| Compound | Symmetry | experimental value | Functional | Result |
|---|---|---|---|---|
| AgCoCl3 | #155 | - | r²SCAN+rVV10 | crystallographic density D_x 4.39 g/cc; decomposition energy (negative if stable) 52 meV per atom; atomization energy per atom 3.28 eV per atom |
| CrVO4-type indium(III) phosphate | - | density 4.9 g/cm³ (orthorhombic, 298 K) | r2SCAN | crystallographic density D_x 4.78 g/cc; atomization energy per atom 5.11 eV per atom |
| Sr3Mn2As3H | #189 | - | r2SCAN | crystallographic density D_x 4.40 g/cc; decomposition energy (negative if stable) 138 meV per atom; atomization energy per atom 3.42 eV per atom |
| La4Ac2B2N7 | #12 | - | LDA | crystallographic density D_x 8.04 g/cc; density of states at the Fermi level 0.09 per eV per atom |
| cobalt(III) fluoride | #140 | CoF3 (phase not stated): density 3.88 g/cm³ (hexagonal crystals) | r²SCAN+U | crystallographic density D_x 3.49 g/cc; decomposition energy (negative if stable) 18 meV per atom |
| ZnTh(BO3)2 | #118 | - | r2SCAN | crystallographic density D_x 5.50 g/cc; decomposition energy (negative if stable) 57 meV per atom; atomization energy per atom 6.53 eV per atom |
| TaW3SiP | C2 | - | r2SCAN | crystallographic density D_x 15.10 g/cc; decomposition energy (negative if stable) 187 meV per atom; atomization energy per atom 6.89 eV per atom; density of states at the Fermi level 0.54 per eV per atom |
| Ca3Bi6Te2Cl8 | #166 | - | r²SCAN+rVV10 | crystallographic density D_x 5.28 g/cc; decomposition energy (negative if stable) 65 meV per atom; atomization energy per atom 3.46 eV per atom |
| RbLaSe2 | #166 | - | r2SCAN | crystallographic density D_x 4.62 g/cc; decomposition energy (negative if stable) -154 meV per atom; atomization energy per atom 4.53 eV per atom |
| Ca2MgWO6 | P21/c | - | r2SCAN | crystallographic density D_x 5.52 g/cc; decomposition energy (negative if stable) -22 meV per atom; atomization energy per atom 6.10 eV per atom |
| Hf2NiPt | #31 | - | r2SCAN | crystallographic density D_x 14.54 g/cc; decomposition energy (negative if stable) 27 meV per atom; atomization energy per atom 6.60 eV per atom; density of states at the Fermi level 0.68 per eV per atom |
| Ba(ClO4)2 | Fddd | Ba(ClO4)2 (hexagonal): density 3.681 g/cm³ (298 K) | r2SCAN | crystallographic density D_x 3.64 g/cc; decomposition energy (negative if stable) 81 meV per atom; atomization energy per atom 3.23 eV per atom |
| Mn4Fe4Co7Si5 | #160 | - | r2SCAN | crystallographic density D_x 7.53 g/cc; decomposition energy (negative if stable) 23 meV per atom; atomization energy per atom 4.79 eV per atom; density of states at the Fermi level 0.40 per eV per atom |
| LiVMoO6 | #9 | - | PBE | crystallographic density D_x 1.14 g/cc; atomization energy per atom 5.70 eV per atom |
| CoBe5 | #164 | CoBe5 (phase not stated): density 3.446 g/cm³ (X-ray density) | r2SCAN | crystallographic density D_x 3.53 g/cc; decomposition energy (negative if stable) 67 meV per atom; atomization energy per atom 4.04 eV per atom; density of states at the Fermi level 0.28 per eV per atom |
| CdMnIrO6 | #163 | - | r2SCAN | crystallographic density D_x 7.20 g/cc; atomization energy per atom 4.45 eV per atom |
| NaTh2Se6 | #25 | - | r²SCAN+rVV10 | crystallographic density D_x 6.40 g/cc; decomposition energy (negative if stable) 17 meV per atom; atomization energy per atom 4.96 eV per atom; density of states at the Fermi level 0.08 per eV per atom |
| Rh4Pt2AuBe3 | #99 | - | PBEsol | crystallographic density D_x 13.84 g/cc; density of states at the Fermi level 1.07 per eV per atom |
| PtSi2 | #205 | - | PBE | crystallographic density D_x 8.09 g/cc; decomposition energy (negative if stable) 156 meV per atom; atomization energy per atom 5.17 eV per atom; density of states at the Fermi level 0.55 per eV per atom |
| Zr4Pt2N | #227 | - | r2SCAN | crystallographic density D_x 10.43 g/cc; decomposition energy (negative if stable) 1 meV per atom; atomization energy per atom 6.87 eV per atom; density of states at the Fermi level 0.20 per eV per atom |
| dirubidium oxide | #164 | Rb2O (cubic, Fm-3m): density 4 g/cm³ (298 K) | rev-vdW-DF2 | crystallographic density D_x 3.46 g/cc; decomposition energy (negative if stable) 36 meV per atom |
| Nb4CoZn | #124 | - | PBEsol | crystallographic density D_x 8.69 g/cc; density of states at the Fermi level 0.96 per eV per atom |
| CsBi2 | #194 | - | PBE | crystallographic density D_x 7.56 g/cc; atomization energy per atom 2.21 eV per atom; density of states at the Fermi level 0.61 per eV per atom |
| ErSi | Cmcm | density 7.852 g/cm³ (TlI type, X-ray) | r2SCAN | crystallographic density D_x 7.79 g/cc; decomposition energy (negative if stable) -68 meV per atom; density of states at the Fermi level 0.45 per eV per atom |